Simulation summary

At the r²SCAN+rVV10 level, the neutral point defect Au_{Sb} in full-Heusler Ba2AuSb (32-atom host supercell) shows a maximum site-projected spin moment of 0.236 μ_B.
According to GGA-PBEsol, NbVO5 (Ama2) (biaxially strained by +1.2% in the (001) plane) has a lowest zone-center optical phonon frequency (negative if imaginary) of 35.60 cm^-1, an average high-frequency dielectric constant of 3.675 and a long-wavelength index of refraction (isotropic average) of 1.917.
According to r²SCAN, takedaite (Ca3(BO3)2) has a shear modulus of 39 GPa and a Young's modulus of 103 GPa.
According to r²SCAN, VO2F (P212121) has a m*_h,b of 1.1 mₑ, a m_h* along c of 13 mₑ and a hole eff. mass (a direction) of 18 mₑ.
At the r²SCAN+rVV10 level, C10H8ClN3O2Zn (P-1) shows a bulk-to-shear modulus ratio of 2.52, a speed of sound (longitudinal) of 3.56 km/s, a transverse sound velocity of 1.82 km/s, a mean sound speed of 2.03 km/s, a characteristic Debye temperature Θ of 278 K and a minimum lattice thermal conductivity of 0.84 W/m·K.
At the DD-RSH-CAM level, the point defect Va_{O} in delafossite CuAlO2 (R-3m) (remark: further charges may be stable) shows an E(2+/+) - E_VBM of 0.85 eV, an E_CBM - E(2+/+) of 3.48 eV, an E(+/0) - E_VBM of 1.76 eV and a donor ionization energy (+/0) of 2.58 eV.
According to GGA-PBEsol, RbKTl2Cu4Te4 (C2/m) has a lowest zone-center optical phonon frequency (negative if imaginary) of 28.98 cm^-1.
According to r²SCAN+rVV10, Mg2ZnS3 (Cc) has a CB to CB+1 separation ΔE at the CBM k-point of 1.18 eV, a smallest energy separation to the next band among states near the valence band maximum of 0.00 eV, an effective hole mass m_h* along the direction of smallest mass of 0.99 mₑ, an effective hole mass m_h* along the direction of largest mass of 1.57 mₑ, an absolute VBM offset between spin channels of 0.00 eV and a separation ΔE between the top valence band and the next lower band at the hole band edge of 0.01 eV.